{"compound": "AuLaOSe", "space_group": "P4/nmm, #129", "method": "vdW-DF-C09", "cell volume [Å³]": 154.2, "number of formula units Z": 2, "volume per atom [Å³]": 19.27}
{"compound": "GaAl2N3", "space_group": "P3m1", "method": "SevenNet-0 (machine-learned potential)", "cell volume [Å³]": 66.00, "number of formula units Z": 1}
{"compound": "FeK₂F₅", "space_group": "C2/m, #12", "method": "r2SCAN+U", "cell volume (Z = 4) [Å³]": 476.5}
{"compound": "Cu₆KCl₁₂", "space_group": "R-3, #148", "method": "r2SCAN+U+rVV10", "cell volume (hexagonal axes) [Å³]": 1271, "number of formula units Z": 3, "volume per atom [Å³]": 22.30}
{"compound": "SnSi₂Ge₂", "space_group": "Cm, #8", "method": "PET-OMAD-S (machine-learned potential)", "cell volume [Å³]": 471.9, "number of formula units Z": 4, "volume per atom [Å³]": 23.59}
{"compound": "OsO4", "space_group": "C2/c", "method": "LAK", "cell volume (20 atoms) [Å³]": 300.4}
{"compound": "ZnV₃Nb₂", "space_group": "Amm2, #38", "method": "HSE06", "cell volume [Å³]": 180.6, "number of atoms in the cell": 12, "volume per atom [Å³]": 15.05}
{"compound": "Y3Ta7O22", "space_group": "P312", "method": "HSE06", "cell volume [Å³]": 419.5, "number of formula units Z": 1}